[PBEsol] HfCu6Sb [P4/mmm]: volume of the conventional unit cell = 112.1 Å³, number of atoms in the cell = 8, volume per atom = 14.01 Å³
[PBEsol] orthorhombic W2MoO9 [Cmmm, orthorhombic]: volume of the conventional unit cell = 360.4 Å³, number of formula units Z = 2, volume per atom = 15.02 Å³
[TM] tetragonal In2PTe [P4/mmm, tetragonal]: volume of the conventional unit cell (4 atoms) = 98.58 Å³
[r2SCAN] trigonal RbAu3Se2 [P-3m1, trigonal]: volume of the conventional unit cell (Z = 1) = 178.1 Å³
[r2SCAN] ZrTi2Ta2N5 [R3m]: volume of the conventional unit cell (hexagonal axes) = 314.9 Å³, number of formula units Z = 3
[r²SCAN+U] monoclinic Gd2W2O9 [P21/c, monoclinic]: volume of the conventional unit cell = 645.3 Å³, number of formula units Z = 4, volume per atom = 12.41 Å³
[LC-ωPBE] monoclinic Zn2Si2As3P [C2, monoclinic]: volume of the conventional unit cell = 321.2 Å³, number of formula units Z = 2
[SevenNet-l3i5 (machine-learned potential)] cubic Ir2AlSi [Fm-3m, cubic]: volume of the conventional unit cell (Z = 4) = 218.8 Å³
[r2SCAN] orthorhombic Rb2KInSb2 [Ibam, orthorhombic]: volume of the conventional unit cell (Z = 4) = 994.8 Å³, volume per atom = 41.45 Å³
[r2SCAN] orthorhombic CaGdTl2 [Amm2, orthorhombic]: volume of the conventional unit cell (Z = 2) = 235.0 Å³
[vdW-DF-cx] rhombohedral In6P5As [R3, rhombohedral]: volume of the conventional unit cell (hexagonal axes) = 959.1 Å³, number of atoms in the cell = 36
[PBEsol] Al3PAs2 [I-4m2]: volume of the conventional unit cell = 264.8 Å³, number of atoms in the cell = 12